formula & space group & functional & ⟨V_Bader⟩(Y) [Å3] & ⟨V_Bader⟩(Sc) [Å3] & ⟨V_Bader⟩(Mg) [Å3] & ⟨V_Bader⟩(Au) [Å3] \\
\hline
Au4Mg2ScY & R-3m, No. 166 & r²SCAN & 14.7 & 10.6 & 6.2 & 29.5 \\